DFT results

- Pt impurity at the Ni site of the NiSi(001)/Si(001) heterointerface, 1.12 x 10^14 cm^-2: HSE06 (remark: an idealized interface; the same calculation in r2SCAN failed its lab check) shift of the electron barrier (doped less clean) -0.01 eV
- Al2AuPd3 (P21/m): r²SCAN resistivity times mean free path along worst axis 25.9 ×10⁻¹⁶ Ω m²
- Ba3Si (Pnma): r2SCAN+rVV10 states at the Fermi level 0.43 per eV per atom
- ZnRu2Nb (P4/mmm): r²SCAN resistivity times mean free path along worst axis 21.1 ×10⁻¹⁶ Ω m²